Calculated properties

According to HSE, orthorhombic Na2CdPO4F (Pnma, #62) has a calculated energy band gap of 4.97 eV.

According to HSE, monoclinic Al2MnCoBa2F14 (C2/c, #15) has a calculated energy band gap of 5.22 eV.